Computed values

r²SCAN run on scheelite-type lutetium arsenate finished: ΔEf = -2.58 eV per atom
r²SCAN run on monoclinic Sr3RuO6 (strontium ruthenium oxide) in C2/m finished: ΔEf = -2.36 eV per atom
r²SCAN run on tetragonal Ca2Pd5As2 (calcium palladium arsenide) in P4/mmm finished: ΔEf = -0.75 eV per atom
r²SCAN+rVV10 run on tetragonal Na2CdSnTe4 (sodium cadmium tin telluride) in I-4 finished: ΔEf = -0.61 eV per atom
PBEsol run on NaLaZr2O6 in R3 finished: ΔEf = -3.26 eV per atom
PBEsol run on trigonal In3Al3As5Sb in P3m1 finished: ΔEf = -0.23 eV per atom
MS0 run on tetragonal Sc4BiTe2Se in I4/mmm (remark: doubtful: it includes the strain energy of another functional's geometry) finished: ΔEf = -1.15 eV per atom
r²SCAN+rVV10 run on monoclinic RbK2TlCl4 (rubidium potassium thallium chloride) in P2/m finished: ΔEf = -2.01 eV per atom